{"formula": "Bi2Se3/HfSSe van der Waals heterostructure", "xc": "r²SCAN+rVV10 with HSE06 band edges", "remark": "this method failed a lab check: barrier for holes", "valence band lineup (bottom layer measured from the top layer) [eV]": 0.132}
{"formula": "Pr2Nd3PuN6", "sg": "C2/m, No. 12", "xc": "r2SCAN", "DOS at the Fermi level (SOC included) [per eV per atom]": 0.35}
{"formula": "Cr8Ga4CN3", "sg": "P63/mmc, No. 194", "xc": "r2SCAN", "net magnetic moment μ [μ_B/atom]": 0.02}
{"formula": "ZnGaAlO4", "sg": "Imma, No. 74", "case": "vacant Al site", "xc": "r²SCAN with HSE06 band edges", "unpaired-spin count for q = -2": 1, "unpaired-spin count for q = -3": 0.00}
{"formula": "YAg4Al2", "sg": "I4/mmm, No. 139", "xc": "r2SCAN", "ratio of absorption cross-section to particle volume for a small sphere suspended in water at wavelengths of 400 to 700 nm [μm²/μm³]": 14, "ratio of absorption cross-section to particle volume for a small sphere suspended in water at wavelengths of 700 to 1350 nm [μm²/μm³]": 5.7}
{"formula": "Sr2MgMoO6", "sg": "Fm-3m, No. 225", "xc": "r²SCAN with spin–orbit coupling", "spin-orbit split-off energy [eV]": 0.018, "magnitude of the valence-band spin splitting [meV]": 0.00, "valence-band spin-splitting strength α_v [eV Å]": 0.00, "spin-splitting energy ΔE (CB) [meV]": 0.00, "k-linear conduction-band spin-splitting coefficient [eV Å]": 0.00}
{"formula": "LiPd (10-11)/BeS (110) stack", "xc": "r²SCAN+rVV10", "minimum distance across the interface d_min [Å]": 2.27, "interface dipole potential [eV]": -0.841}
{"formula": "VTcN", "sg": "P4/nmm, No. 129", "xc": "r2SCAN", "crystallographic density D_x [g/cm3]": 8.50, "energy relative to the most stable decomposition products [meV/atom]": 55, "crystal binding energy relative to isolated atoms [eV/atom]": 6.09, "N(E_F) [per eV per atom]": 0.51}